Crystal, Space group, System, experimental value, Theory, Remark, Result
Ca-Ag-In compound Ca5Ag2In, "I4/mcm, no. 140", -, -, r2SCAN meta-GGA, -, DOS at the Fermi level 0.57 per eV per atom
copper hafnium nitride (CuHf2N3), "R-3m, no. 166", -, -, r2SCAN meta-GGA, -, calculated VBM–CBM gap 1.66 eV
sodium platinum titanium oxide (Na4Pt3TiO8), "C2/m, no. 12", "Pt vacancy (V_Pt), site 4e at 0.25 0.25 0, in the growth that favours it most", -, r2SCAN with HSE06 band edges, further charges may be stable, midgap formation energy 0.23 eV
Y6Ru2Cu, Immm, -, -, r2SCAN meta-GGA, -, 4d orbital population per Y atom (occupied states) 2.0; occupied Y 4d band centre relative to EF -1.59 eV; 4d orbital population per Ru atom (occupied states) 7.6; occupied Ru 4d band centre relative to EF -2.07 eV; 3d orbital population per Cu atom (occupied states) 9.7; occupied Cu 3d band centre relative to EF -2.84 eV
pyrochlore manganese pyroantimonate, -, -, -, r2SCAN+U, -, ΔE_hull 33 meV atom⁻¹; mass per unit volume 5.89 g cm⁻³; SOC-corrected formation energy -1.795 eV/atom
Ba1 O6 Si1 Te1, "P312, no. 149", -, -, r2SCAN meta-GGA, -, 5p orbital population per Te atom (occupied states) 1.3; Te 5p-band center vs. VBM (occupied states) -4.84 eV; 2p orbital population per O atom (occupied states) 5.1; O 2p-band center vs. VBM (occupied states) -2.03 eV
As1 Cu3 S3, "C2/c, no. 15", -, -, r2SCAN shifted to the HSE06 gap, -, static index of refraction (electronic only) 3.01; ε∞ 9.07; index of refraction at 589 nm 3.55; birefringence Δn at long wavelengths 0.148; optical anisotropy Δn (589 nm) 0.201; direct optical absorption onset E_onset at 1 μm⁻¹ 2.20 eV
Mg7Ga2Al2, P-1, -, -, r2SCAN meta-GGA, -, abs(CQ) for Al 5.00 MHz; position of the highest-frequency peak in the aluminum NQR spectrum 1.44 MHz
rhombohedral sodium niobate, "R3c, no. 161", -, -, r2SCAN meta-GGA, signs depend on the cell's orientation, electro-optical coefficient r33 34.3 pm/V; electro-optical coefficient r51 26.9 pm/V; electro-optical coefficient r13 16.1 pm/V; electro-optical coefficient r22 10.5 pm/V
Mn-Co-Ru compound Mn4CoRu, "Cmmm, no. 65", -, -, r2SCAN meta-GGA, -, magnon energy bandwidth 366 meV
molybdenum chromium silicide (Mo2CrSi6), "C222, no. 21", -, -, r2SCAN meta-GGA, -, E_form -0.35 eV/atom
Cu2(BO3)(NO3), C2, -, -, r2SCAN+U, -, largest atom-resolved magnetic moment 0.69 Bohr magnetons; magnetisation μ0M 0.00 T; energy of the lowest non-ferromagnetic order relative to the ferromagnetic state -13 meV per magnetic atom
NaCl-type terbium phosphide, -, p-type carriers, -, HSE06 hybrid DFT, -, Seebeck coefficient at 300 K and a carrier concentration of 1e+18 cm⁻³ -5 uV/K; Seebeck coefficient at 300 K and a carrier concentration of 1e+19 cm⁻³ -5 uV/K; Seebeck coefficient at 300 K and a carrier concentration of 1e+20 cm⁻³ -4 uV/K; Seebeck coefficient at 300 K and a carrier concentration of 1e+21 cm⁻³ 17 uV/K
Ba1 F4 Ge1 O1, "Pbcm, no. 57", -, -, r2SCAN meta-GGA, -, VB1–VB2 splitting 0.00 eV
Eu1 O6 Sn1 Te1, "P312, no. 149", at 600 K, -, r2SCAN meta-GGA, -, median heat-carrier MFP 14 nm; median speed of heat-carrying phonons 2.6 km s⁻¹; median τ of heat-carrying phonons 5.8 ps
ZrVCl6, P-31c, -, -, r2SCAN+U+rVV10, -, paramagnetic Curie temperature θp -1.6 K
In2AlP3, C2221, -, -, HSE06 hybrid DFT, -, calculated VBM–CBM gap 2.19 eV
ordered CdSi0.5Ge0.5P2, "I-4, no. 82", -, -, MS1, -, conduction-band effective mass 0.27 m_e
RaNpO3, Imma, -, -, r2SCAN meta-GGA, -, magnitude of the Np spin magnetic moment with spin-orbit coupling 2.44 Bohr magnetons
strontium lanthanum copper oxide (SrLa3Cu4O10), "Pm, no. 6", -, -, HSE06 hybrid DFT, -, max. abs. magnetic moment per Cu atom (within atomic spheres) 0.63 Bohr magnetons
rubidium copper sulfide (RbCu4S3), "P4/mmm, no. 123", -, "density 4.975 g/cm³ (tetragonal, X-ray density)", r2SCAN meta-GGA, -, mass per unit volume 5.04 g cm⁻³; formation energy ΔEcp relative to the most competing phases 10 meV atom⁻¹; cohesive energy Ec 3.67 eV/atom; density of states at the Fermi level 0.46 per eV per atom
F1 K1 Se2 Zr1, "P21/m, no. 11", -, -, HISS, doubtful, orientationally averaged effective hole mass (harmonic average) 0.440 m_e
1T-vanadium diselenide, -, isolated Mn solute atom, -, r2SCAN+rVV10, it replaces V; with a chemical potential of -2.55 eV for the replaced atom, solution energy E_sol (elemental solute reference) -2.16 eV
sodium metasilicate, "Cmc21, no. 36", p-type carriers, -, r2SCAN + spin-orbit coupling, -, Seebeck coefficient at 900 K and a carrier concentration of 1e+18 cm⁻³ 862 uV/K; Seebeck coefficient at 900 K and a carrier concentration of 1e+19 cm⁻³ 664 uV/K; Seebeck coefficient at 900 K and a carrier concentration of 1e+20 cm⁻³ 465 uV/K; Seebeck coefficient at 900 K and a carrier concentration of 1e+21 cm⁻³ 266 uV/K
ordered Cd0.5Zn0.5Te, "P3m1, no. 156", -, -, TM, doubtful: the cell isn't fully relaxed, energy difference ΔE with respect to the R3m phase 2.73 meV atom⁻¹
Zr3Nb2Sn3, P63/mcm, -, -, r2SCAN meta-GGA, -, Im ε_inter at ħω = 0.5 eV 48; Im ε_inter at ħω = 0.75 eV 29; Im ε_inter at ħω = 1 eV 26; Im ε_inter at ħω = 1.25 eV 25; Im ε_inter at ħω = 1.5 eV 27; Im ε_inter at ħω = 2 eV 23
C32H30Cu2N6O6, "P-1, no. 2", -, -, r2SCAN+rVV10 shifted to the HSE06 gap, -, refractive index at 589 nm in a direction 22° from the a axis 1.52; refractive index at 589 nm at 29° to the c axis 1.88; refractive index at 589 nm in a direction 55° from the b axis 1.91
Ti-Nb compound TiNb4, "Fmmm, no. 69", -, -, r2SCAN+SOC, -, electronic DOS in a window of about ±0.4 eV centered on the Fermi energy 1.416 states/eV per atom
ordered Cd2Ta0.5Nb0.5N3, "C2, no. 5", -, -, DFT-LDA, doubtful, orientationally averaged effective hole mass (harmonic average) 1.366 m_e
manganese ruthenium silicide (MnRuSi), "Pnma, no. 62", -, -, r2SCAN meta-GGA, -, DOS at the Fermi level 0.41 per eV per atom
rubidium thallium nickel fluoride (Rb2TlNiF6), "R-3, no. 148", -, -, r2SCAN+U, -, mean Bader charge on rubidium atoms 0.91 e; mean Bader charge on thallium atoms 1.38 e; mean Bader charge on nickel atoms 1.48 e; mean Bader charge on fluorine atoms -0.78 e
wadeite-type potassium tetrasilicate, -, conduction-band electrons, -, HSE06 + spin-orbit coupling, -, Seebeck coefficient at 300 K and a carrier concentration of 1e+18 cm⁻³ -395 uV/K; Seebeck coefficient at 300 K and a carrier concentration of 1e+19 cm⁻³ -205 uV/K; Seebeck coefficient at 300 K and a carrier concentration of 1e+20 cm⁻³ -61 uV/K